Calculated properties

Compound & Space group & System & Theory & Result \\
\hline
Al4La & I4/mmm & - & DFT (r2SCAN) & number of 5d electrons per lanthanum atom in filled states 2.3; occupied La 5d band centre relative to E_F -2.44 eV; number of 4f electrons per lanthanum atom in filled states 0.2; occupied La 4f band centre relative to E_F -1.31 eV; number of 3p electrons per aluminum atom in filled states 2.1; occupied Al 3p band centre relative to E_F -3.46 eV \\
AlBa2S5Sc & Cmc2_1 & - & r2SCAN+rVV10 & atomic volume 24.8 A^3/atom \\
LaZrSn & I4/mmm & - & DFT (r2SCAN) & K_0 66 GPa \\
InO6Y3 & R-3 & Hg dopant on an In site (Hg_In) (site 2 of 2), 1 in 4 & DFT (PBEsol) & total spin magnetic moment of the cell 1 μ_B; largest local magnetic moment (spin contribution) 0.184 μ_B \\
CdMgSeTe & R3m & n-type carriers & HSE06 with spin–orbit coupling & (S²σ/τ)_max at T = 300 K 1.6 ×10¹⁰ W/(m K² s); (S²σ/τ)_max at T = 600 K 4.4 ×10¹⁰ W/(m K² s); (S²σ/τ)_max at T = 900 K 8.0 ×10¹⁰ W/(m K² s) \\
Cs3AgSe2 & R-3c & - & r2SCAN+rVV10 & energy separation between the two highest valence bands 0.00 eV \\
Mn2O5Yb & Pbam & - & hybrid DFT (HSE06) & calculated band gap E_g 2.81 eV \\
AgFO(11-1) surface & P-1 & terminated by AgFO over AgFO, from the bulk band edges & DFT (r2SCAN) & CBM depth below vacuum 4.82 eV \\
AgF3OTe & P4_2/n & - & DFT (r2SCAN) & second-order elastic constant C11 54.2 GPa; second-order elastic constant C12 25.3 GPa; second-order elastic constant C13 37.3 GPa; second-order elastic constant C33 70.6 GPa; second-order elastic constant C44 13.9 GPa; second-order elastic constant C66 10.4 GPa \\
LaSc3 & Imm2 & - & DFT (r2SCAN) & mean atoms-in-molecules (AIM) basin volume for La 35.0 Å3; mean atoms-in-molecules (AIM) basin volume for Sc 23.6 Å3 \\
Cs(BF4)2 & C2/m & - & hybrid DFT (HSE06) & calculated smallest direct band-gap energy E_g,dir 2.66 eV \\
CoPTa & Pnma & - & DFT (r2SCAN) & orbital-resolved DOS at E_F for Ta 5d (eV⁻¹ per Ta atom) 0.56; orbital-resolved DOS at E_F for Co 3d (eV⁻¹ per Co atom) 0.57; orbital-resolved DOS at E_F for P 3p (eV⁻¹ per P atom) 0.079 \\
Ca3Rh & Pnma & - & DFT (r2SCAN) & second-order elastic constant C44 13.7 GPa; second-order elastic constant C55 22.4 GPa; second-order elastic constant C66 22.7 GPa \\
bilayer b-P & - & - & r2SCAN+rVV10 & energy per unit area required to separate the layers 0.38 J m⁻²; interfacial shear stiffness 16.3 GPa/nm; vertical gap between the layers' outermost atomic centres 3.240 Å \\
Se2Yb & P4/nmm & - & DFT (r2SCAN) & ΔH_f -1.57 eV atom⁻¹ \\
BaCaSi & P4/nmm & - & r2SCAN shifted to the HSE06 gap & calculated onset–gap separation (E_onset − E_gap) 0.01 eV; threshold energy for direct absorption of 10 per micrometer 1.59 eV; absorption coefficient at 589 nm from direct transitions 38 per μm; theoretical maximum power conversion efficiency of a 0.5 μm thick solar cell from direct absorption 12.6 % \\